DFT results

Zn-In-Ga compound Zn6InGa8 (R-3) by r²SCAN -> magnitude of the In quadrupole coupling constant 126 MHz, In NQR frequency ν_NQR (highest line) 21.0 MHz